DFT results

* CuSn5 (space group Cmmm), on the lattice of AgSn5: hybrid DFT (HSE06) (remark: doubtful: it relaxed to a cell whose proportions differ from the given one's by over 8%; without LO-TO splitting) top optical phonon 106 cm-1